First-principles data

crystal; symmetry; theory; remark; result
zirconium (Zr); Fm-3m; PET-MAD-S 1.6 (machine-learned potential); -; "cell volume V 94.45 Å³; number of atoms in the cell 4"
Ba1 O3 Po1; Imma; DFT-HSE06; -; "cell volume V 336.6 Å³; number of atoms in the cell 20"
Ag3 Ni2; R-3m; DFT-PBEsol; -; "cell volume V (hexagonal axes) 212.6 Å³; number of formula units Z 3"
Mg2 N4 Sc1 Ta1; I-4m2; DFT-r2SCAN; -; cell volume V (Z = 2) 169.3 Å³
RhAl; R-3m; MACE-MPA-0 (machine-learned potential); -; cell volume V (hexagonal axes, 6 atoms) 81.08 Å³
Ge1 O8 P2 Sr1; C2/m; DFT (LDA); -; "cell volume V 279.3 Å³; number of formula units Z 2"
Co1 In1 Sc2; P4/mmm; HISS; -; cell volume V (4 atoms) 78.15 Å³
TaNb3O10; Cm; DFT (LDA); -; "cell volume V 378.4 Å³; number of formula units Z 2"
Ac2 Al3 Si1; Pmm2; DFT-r2SCAN; -; "cell volume V 159.4 Å³; number of formula units Z 1"
Sr2MnWO6; P21/c; DFT-r2SCAN; not the ground state; "cell volume V 257.3 Å³; number of atoms in the cell 20"
Ag2 Au3 Li1 Mg1; C2; DFT-r2SCAN; -; "cell volume V 257.8 Å³; number of atoms in the cell 14; volume per atom 18.41 Å³"
F4 Mn1 Tl1; C2/c; DFT-r2SCAN; -; "cell volume V (24 atoms) 364.6 Å³; volume per atom 15.19 Å³"
Ru5 Si4 Ta1; P4/mmm; MACE-MPA-0 (machine-learned potential); -; "cell volume V 133.3 Å³; number of atoms in the cell 10"
anatase-type ZrO2; I41/amd; DFT-PBEsol; doubtful; "cell volume V (Z = 4) 169.1 Å³; volume per atom 14.09 Å³"
Cu3Au-type PdAu₃; -; DFT (LDA); -; "cell volume V 64.29 Å³; number of atoms in the cell 4"
Ag1 Cs2 Sb1; Cmcm; r2SCAN+rVV10; -; "cell volume V (Z = 4) 653.0 Å³; volume per atom 40.81 Å³"
H1 In1 K1; R-3m; r2SCAN+rVV10; -; "cell volume V (hexagonal axes) 464.6 Å³; number of atoms in the cell 18"
CaAlSnGe2; Cm; DFT-r2SCAN; -; cell volume V (Z = 2) 240.8 Å³
Hg1 Pd1 Zr1; P4/nmm; DFT-r2SCAN; -; "cell volume V (6 atoms) 118.8 Å³; volume per atom 19.79 Å³"
Co4 Ga3 Mn1; R-3m; PET-OMat-S (machine-learned potential); -; "cell volume V (hexagonal axes) 285.5 Å³; number of atoms in the cell 24"
Al3 Cu1 Ga2 Mg3; P-62m; DFT-PBEsol; -; "cell volume V 155.5 Å³; number of formula units Z 1"
ZrRhAu; I4mm; MACE-MPA-0 (machine-learned potential); -; cell volume V (6 atoms) 109.1 Å³
Ag1 Cd1 Mg2; Fm-3m; SCAN; -; "cell volume V 299.1 Å³; number of formula units Z 4"
Al2 As1 N1; P-4m2; DFT-PBEsol; -; cell volume V (Z = 1) 62.37 Å³
rutile hafnium dioxide; -; DFT-r2SCAN; -; "cell volume V 74.39 Å³; number of formula units Z 2"
Ge1 O4 W1; P2₁3; PET-OMat-S (machine-learned potential); -; "cell volume V (24 atoms) 458.6 Å³; volume per atom 19.11 Å³"
Ni2SbTe2; Amm2; DFT-r2SCAN; -; "cell volume V 1700 Å³; number of atoms in the cell 80"
Cu2 Sc1 Si2; I4/mmm; DFT-r2SCAN; -; cell volume V (10 atoms) 144.9 Å³
S5 Sb4 Se1; P1; r2SCAN+rVV10; -; "cell volume V 271.0 Å³; number of formula units Z 1"
Cu2 Gd1 O4; C2/c; DFT-r2SCAN; -; "cell volume V 311.4 Å³; number of formula units Z 4"
Mo2 S3 Se1; R3m; vdW-DF3-opt2; -; "cell volume V (hexagonal axes) 659.5 Å³; number of formula units Z 6; volume per atom 18.32 Å³"
Rb2GeSe2O8; R-3m; DFT-PBEsol; -; "cell volume V (hexagonal axes, Z = 3) 598.3 Å³; volume per atom 15.34 Å³"